Computed values

At the r2SCAN level, AgBiF$_2$Se (Cmcm) shows a distance to the convex hull of 104 meV per atom, a cohesion energy of 3.29 eV atom⁻¹, a volumetric mass density of 6.63 g cm⁻³ and a formation energy per atom including spin-orbit coupling of -1.309 eV atom⁻¹.
At the r2SCAN level, CoCu$_3$Pt$_{12}$ (P4/mmm) shows a C$_{11}$ of 327 GPa, a C$_{12}$ of 207 GPa, a C$_{13}$ of 203 GPa, a C$_{33}$ of 325 GPa, a C$_{44}$ of 103 GPa and a C$_{66}$ of 107 GPa.